Computed values

Formula  Space group  Functional  Anisotropic Migdal–Eliashberg critical temperature T_c calculated with r²SCAN [K]
Ca4In2N  I41/amd  anisotropic Eliashberg theory in r2SCAN  0.0
ZrTa2C3  Immm  anisotropic Eliashberg theory in r2SCAN  6.6